Crystal; Space group; Functional; Result
tetragonal CsAuBr3 perovskite; I4/mmm; DFT (PBE); "unit cell volume 743.0 Å³; number of formula units Z 4"
Ba2CaC6O6N6; R-3; r2SCAN meta-GGA; unit cell volume (hexagonal axes, Z = 3) 778.7 Å³
La₃Rh₂NiSn₃; No. 189; r2SCAN meta-GGA; "unit cell volume 203.7 Å³; number of atoms in the cell 9"
LaMgPd₂Hg; No. 22; SevenNet-0 (machine-learned potential); "unit cell volume 437.1 Å³; number of atoms in the cell 20; volume per atom 21.85 Å³"